Simulation summary

We ran DFT (PBEsol) on NaSrLaBr6 (P3) and found that its lowest zone-center optical phonon frequency (negative if imaginary) is 49.77 cm^-1, its ε<sub>∞</sub> (isotropic average) is 4.134, its static refractive index n(0) averaged over directions is 2.033 and its n<sub>e</sub> − n<sub>o</sub> is 0.051. When monoclinic rubidium cerium uranium sulfide Rb<sub>2</sub>CeUS<sub>4</sub> (P2/m, no. 10) is calculated with r²SCAN+rVV10, the energy above the hull (EAH) is 0.0 meV/atom, the atomisation energy per atom is 4.98 eV/atom, the volumetric mass density is 4.83 g/cm3 and the formation enthalpy with spin-orbit coupling is -1.930 eV/atom. We ran r2SCAN meta-GGA on YNi2RuGa4 (R-3m) and found that its avg. Bader charge (Y) is 1.66 e, its avg. Bader charge (Ni) is -0.45 e, its avg. Bader charge (Ru) is -0.69 e and its avg. Bader charge (Ga) is -0.02 e. We ran r2SCAN meta-GGA on monoclinic BaSc(AsO<sub>4</sub>)<sub>2</sub> (C2/m, no. 12) and found that its T<sub>MF</sub> is 210 K, its Weiss temperature θ<sub>W</sub> is 210 K and its magnon bandwidth is 407 meV. When the (001) surface of Ti13S24 (P-1) (ending in S (out of 4 S) over half a plane of Ti, 3 S (out of 4 S), 2 Ti, 4 S, 2 Ti, 4 S and 3 Ti) is calculated with r2SCAN meta-GGA, the work function φ is 5.41 eV. When C2N2S3 (Pnma) is calculated with evGW0@r²SCAN, the calculated minimum vertical band gap is 5.702 eV. When triclinic C<sub>3</sub>H<sub>7</sub>FeN<sub>2</sub>O<sub>2</sub>S (P-1, no. 2) is calculated with r²SCAN+rVV10, the electron effective mass at 3° from [1−10] is 32 m_e. We ran r²SCAN+rVV10 and r²SCAN on monoclinic calcium gluconate (C2, no. 5) and found that its frequency ω of the strongest infrared-active mode is 2994 cm^-1, its intensity of the strongest IR band is 3682 km/mol, its total infrared absorption intensity is 27823 km/mol and its highest polar LO phonon frequency is 3496 cm^-1. When double perovskite Tb<sub>2</sub>NiMnO<sub>6</sub> (at 600 K) is calculated with r²SCAN+U, the κ<sub>L</sub> along a is 3.5 W/m·K, the phonon thermal conductivity along b is 3.4 W/m·K and the κ<sub>lat</sub> (c axis) is 3.7 W/m·K. When orthorhombic sodium selenate (Fddd, no. 70) is calculated with HSE06 hybrid DFT, the calculated min. direct gap is 5.77 eV. We ran r2SCAN meta-GGA on monoclinic Cs<sub>2</sub>Hg(TeO<sub>3</sub>)<sub>2</sub>(11-2) (C2/m, no. 12) and found that its E<sub>vac</sub> − E<sub>VBM</sub> is 5.56 eV. We ran r²SCAN+U on monoclinic manganese(IV) selenite (P2<sub>1</sub>/c, no. 14) and found that its C11 is 148 GPa, its C12 is 30.3 GPa, its C13 is 19.5 GPa, its C22 is 38.6 GPa, its C23 is 31.4 GPa and its C33 is 62.6 GPa. We ran DFT (PBEsol) on cubic FeMn intermetallic (Pm-3m, no. 221) and found that its density of states within about 0.2 eV of the Fermi energy is 1.145 states/eV per atom, its average Fermi velocity is 3.070 10⁵ m/s, its electron spin polarization in an energy window around E<sub>F</sub> is 50.21 % and its largest atomic spin magnetic moment is 1.616 Bohr magnetons. When monoclinic cobalt dioxide (C2/m, no. 12) is calculated with r²SCAN+U+rVV10, the C44 is 10.7 GPa, the C55 is 12.4 GPa, the C66 is 122 GPa, the C15 is -4.8 GPa, the C25 is 5.5 GPa and the C35 is 0.0 GPa. We ran DFT (PBEsol) on the (0001) surface of YF3 (P-3c1) (3.5 Å film) and found that its E<sub>vac</sub> − E<sub>VBM</sub> is 8.52 eV. When electron transport in tetragonal YTOS (I4/mmm, no. 139) is calculated with HSE06+SOC, the thermopower at 900 K for a doping level of 1e+18 cm⁻³ is -667 uV/K, the thermopower at 900 K for a doping level of 1e+19 cm⁻³ is -469 uV/K, the thermopower at 900 K for a doping level of 1e+20 cm⁻³ is -271 uV/K and the thermopower at 900 K for a doping level of 1e+21 cm⁻³ is -87 uV/K. When monoclinic LAO (C2/c, no. 15) is calculated with r2SCAN meta-GGA, the aluminum electric field gradient (V<sub>zz</sub>) is -1.77 ×10²¹ V/m², the η<sub>Q</sub>(Al) is 0.69, the modulus of the aluminum nuclear quadrupole coupling e²Qq/h is 6.28 MHz and the frequency of the uppermost Al NQR line is 1.75 MHz. When orthorhombic Ba<sub>2</sub>TeSe<sub>3</sub> (Immm, no. 71) is calculated with HSE06+SOC, the undoped Seebeck coefficient at 300 K is -3 uV/K, the undoped Seebeck coefficient at 600 K is -2 uV/K and the undoped Seebeck coefficient at 900 K is -8 uV/K. When orthorhombic Sr<sub>2</sub>MgSbAs (Cmc2<sub>1</sub>, no. 36) is calculated with r2SCAN meta-GGA (remark: signs depend on the cell's orientation), the SHG tensor component d<sub>32</sub> is -6.45 pm/V, the SHG tensor component d<sub>31</sub> is 3.10 pm/V and the SHG tensor component d<sub>33</sub> is -2.71 pm/V. We ran r²SCAN+rVV10 on a film of orthorhombic Ba<sub>2</sub>ZnSb<sub>2</sub>(110) on cubic SrF<sub>2</sub>(111) and found that its ideal work of separation (W<sub>sep</sub>) is 0.30 J/m², its shortest nearest-neighbor distance across the interface is 2.79 angstrom and its interface dipole is 0.15 eV. When monoclinic magnesium metaphosphate (C2/c, no. 15) is calculated with r2SCAN meta-GGA, the highest polar LO phonon frequency is 1353 cm^-1. We ran r2SCAN meta-GGA on BaPt4Zn6 (P-6m2) and found that its lightness in the CIE L*a*b* color space is 85, its color coordinate a* is 2, its CIELAB yellow-blue coordinate b* is 4 and its chroma (C*<sub>ab</sub>) is 5. We ran r2SCAN meta-GGA on monoclinic hafnium selenide Hf<sub>2</sub>Se<sub>3</sub> (C2/c, no. 15) and found that its bare intraband plasma frequency ħω_p is 4.31 eV, its lowest bare plasma energy over all polarisations is 2.64 eV, its lowest-energy plasmon is 19.92 eV, its plasmonic quality factor −ε<sub>1</sub>/ε<sub>2</sub> at 633 nm is 0.30, its solar-weighted absorptance of an optically thick sample is 51 % and its luminous transmittance of a 10 nm thick film is 66 %. When the C-terminated MoC(0001)–Au(001) interface is calculated with r²SCAN+rVV10, the separation work is 2.58 J/m², the work of adhesion (capped at twice the metal surface energy) is 2.58 J/m² and the interfacial distance is 1.71 angstrom.